Simulation summary

compound; space group; functional; result
Fe₃Ga₅O₁₂; Pm, monoclinic; r2SCAN meta-GGA; "unit cell volume (Z = 1) 215.6 Å³; volume per atom 10.78 Å³"
ScRu₂Ga; Fm3̄m, cubic; DFT (PBEsol); "unit cell volume 232.5 Å³; number of atoms in the cell 16; volume per atom 14.53 Å³"
BAlAsSb; Pm, monoclinic; SevenNet-0 (machine-learned potential); "unit cell volume 164.4 Å³; number of atoms in the cell 8"
Na₄Cd₃PaO₈; R3̄m, rhombohedral; r2SCAN meta-GGA; "unit cell volume (hexagonal axes, 48 atoms) 639.4 Å³; volume per atom 13.32 Å³"
L21 Ni₂TaAl; -; optB88-vdW; "unit cell volume (Z = 4) 213.6 Å³; volume per atom 13.35 Å³"
Ti₅S₂Se₄Te₄; P3m1, trigonal; rev-vdW-DF2; "unit cell volume 346.6 Å³; number of formula units Z 1"
HfTiTa₂Ge₂; I4mm, tetragonal; DFT (PBEsol); "unit cell volume 208.0 Å³; number of formula units Z 2; volume per atom 17.33 Å³"
CaCu; Pm3̄m, cubic; AM05; "unit cell volume 43.34 Å³; number of atoms in the cell 2; volume per atom 21.67 Å³"
P2NCl7; C2/m; r²SCAN+D4; "unit cell volume 1094 Å³; number of atoms in the cell 40; volume per atom 27.35 Å³"
P3-type NaCoO₂; -; MACE-MPA-0 (machine-learned potential); unit cell volume (hexagonal axes, Z = 3) 121.7 Å³
BiIrI₆; C2, monoclinic; r²SCAN+rVV10; unit cell volume (16 atoms) 617.6 Å³
SrMg₂CrN₄; I4̄2m, tetragonal; r2SCAN meta-GGA; "unit cell volume 206.7 Å³; number of atoms in the cell 16"
rhombohedral B4C; R-3m; r2SCAN meta-GGA; "unit cell volume (hexagonal axes) 331.8 Å³; number of atoms in the cell 45; volume per atom 7.373 Å³"
BaNiSn₂Ge; I4mm, tetragonal; HISS; "unit cell volume 231.9 Å³; number of atoms in the cell 10"
TaNbAuC; R3m, rhombohedral; r2SCAN meta-GGA; "unit cell volume (hexagonal axes, 12 atoms) 178.0 Å³; volume per atom 14.83 Å³"
BaH₂; P6₃/mmc, hexagonal; DFT (PBEsol); "unit cell volume 98.54 Å³; number of formula units Z 2"